We ran r²SCAN+rVV10 on the Tl(0001)–LaPO4(001) (monazite structure) interface (remark: this method failed a lab check: a work of adhesion's change between two substrates) and found that its work of separation is 0.41 J/m², its work of adhesion (at most twice the metal's surface energy) is 0.41 J/m² and its contact angle is 97 degrees.

When the TiAl(101)–Ca-terminated CaZrO3(010) (orthorhombic perovskite structure) interface is calculated with r²SCAN+rVV10 (remark: this method failed a lab check: a work of adhesion's change between two substrates), the work of separation is 1.37 J/m², the work of adhesion (at most twice the metal's surface energy) is 1.37 J/m² and the contact angle is 109 degrees.

When Fd-3m MgAl2O4(111) with a Pnma Pd3B(010) overlayer is calculated with r²SCAN+rVV10 (remark: this method failed a lab check: work of separation), the work of separation is 2.55 J/m².

We ran r²SCAN+rVV10 on Cmc2_1 Cs2Se3(010) with a R-3m CuAlO2(01-12) overlayer and found that its work of separation is 0.484 J/m², its shortest distance across is 2.67 Å and its interface dipole is 2.71 eV.

We ran r²SCAN+rVV10 on P4_2/mnm SnO2(100) with an Imm2 SrSi6N8(010) overlayer, fit 2 and found that its work of separation is 2.71 J/m², its shortest distance across is 1.59 Å and its interface dipole is -0.408 eV.

When Pm-3m SrTiO3(110) with a R-3m NaLuS2(10-14) overlayer, fit 2 is calculated with r²SCAN+rVV10, the work of separation is 0.969 J/m², the shortest distance across is 2.15 Å and the interface dipole is 0.584 eV.

We ran r²SCAN+rVV10 on Ibam SiS2(010) with an I4_1/amd ScVO4(101) overlayer and found that its work of separation is 0.296 J/m², its shortest distance across is 2.86 Å and its interface dipole is 0.274 eV.

When Pm-3m TbHg(110) with a Pm-3m LaZn(110) overlayer is calculated with r²SCAN+rVV10, the work of separation is 2.14 J/m², the shortest distance across is 3.14 Å and the contact potential is -0.504 eV.

We ran r²SCAN+rVV10 on R3m MoS2(0001) with an I4/mmm Sr3Ti2O7(001) overlayer and found that its work of separation is 0.45 J/m², its shortest distance across is 3.20 Å and its interface dipole is -0.79 eV.

When Im-3m Na(100) on I4/mmm Hf3Te2(001) is calculated with r²SCAN+rVV10, the work of separation is 0.544 J/m², the shortest distance across is 3.13 Å and the contact potential is -1.45 eV.

We ran r²SCAN+rVV10 on P-4m2 InGaSb2(100) [zincblende (110)] with a P-4m2 HgCdTe2(001) [zincblende (100)] overlayer and found that its work of separation is 0.375 J/m², its shortest distance across is 2.68 Å and its interface dipole is -0.000206 eV.

When C2/m Al2O3(100) with a Pm-3m SrTiO3(110) overlayer is calculated with r²SCAN+rVV10, the work of separation is 0.92 J/m², the shortest distance across is 1.88 Å and the interface dipole is -1.19 eV.

When Fm-3m Cu(100) with a P4/nmm ZrS(001) overlayer is calculated with r²SCAN+rVV10, the work of separation is 1.47 J/m², the shortest distance across is 2.50 Å and the contact potential is -1.09 eV.

When Fm-3m LaP(100) with a P2_13 CoSi(100) overlayer is calculated with r²SCAN+rVV10 (remark: this method failed a lab check: work of separation), the work of separation is 2.56 J/m².

When P2_1/c La2SiO5(010) with a C2/m MgV2O6(10-1) overlayer is calculated with r²SCAN+rVV10, the work of separation is 1.05 J/m², the shortest distance across is 1.84 Å and the interface dipole is 1.35 eV.

When P-4m2 AlInAs2(100) [zincblende (110)] with an Amm2 BaTiO3(100) overlayer is calculated with r²SCAN+rVV10, the work of separation is 0.87 J/m², the shortest distance across is 1.84 Å and the interface dipole is -0.81 eV.

We ran r²SCAN+rVV10 on P6_3mc ZnO(11-20) with a P2_1/m HfS3(001) overlayer and found that its work of separation is 0.37 J/m², its shortest distance across is 2.80 Å and its interface dipole is -0.84 eV.

We ran r²SCAN+rVV10 on Pna2_1 MgGeN2(010) with a Pm-3m ScAl3(111) overlayer (remark: this method failed a lab check: work of separation) and found that its work of separation is 2.04 J/m².

We ran r²SCAN+rVV10 on Pnma Sn2S3(101) on Pm-3m LaAlO3(110) and found that its work of separation is 0.339 J/m², its shortest distance across is 2.31 Å and its interface dipole is 0.235 eV.

We ran r²SCAN+rVV10 on P4/mmm MnIr(112) with an I4/mmm WSi2(001) overlayer and found that its work of separation is 4.52 J/m², its shortest distance across is 2.23 Å and its contact potential is 0.288 eV.

We ran r²SCAN+rVV10 on P2_1/c Ca3WO6(10-1) with a Pm-3m Ca3PN(110) overlayer and found that its work of separation is 1.09 J/m², its shortest distance across is 2.35 Å and its interface dipole is -1.33 eV.

When Pnma CaH2(100) with a Fm-3m Ag(111) overlayer is calculated with r²SCAN+rVV10 (remark: this method failed a lab check: work of separation), the work of separation is 0.986 J/m².

We ran r²SCAN+rVV10 on Fm-3m PbSe(110) on P21/c Sr2B2O5(001) and found that its work of separation is 0.553 J/m², its shortest distance across is 2.42 Å and its interface dipole is 1.52 eV.

We ran r²SCAN+rVV10 on I41/a SrMoO4(001) on F-43m SiGe(110) and found that its work of separation is 0.87 J/m², its shortest distance across is 1.69 Å and its interface dipole is -1.17 eV.